Simulation summary

Q: What does r²SCAN give for calcium promethium uranium nitride (Ca$_3$Pm$_2$UN$_6$) (#12) (remark: 4f levels left out)?
A: The E_above_hull is 1 meV atom⁻¹ and the calculated density is 6.52 g/cc.

Task: estimate the PBEsol result for neutral O$_{\mathrm{i}}$ in Mg$_8$In intermetallic (#139) (27-atom supercell, Mg-rich conditions).
Answer: formation energy E$_f$ -4.0 eV

Task: estimate the HSE06 result for lithium scandium aluminum sulfide (Li$_3$Sc$_2$AlS$_6$) (#12).
Answer: computed E$_g$^dir 3.22 eV and computed band gap with SOC 2.62 eV

Task: estimate the r2SCAN with HSE06 band edges result for S$_{\mathrm{N}}$ in alpha-NaFeO2-type SrHfN$_2$ (defect formation energy minimized over growth conditions).
Answer: E$_f$(q = +1, E$_F$ = E$_{VBM}$) 1.24 eV and E$_f$(q = 0, E$_F$ = E$_{VBM}$) 2.43 eV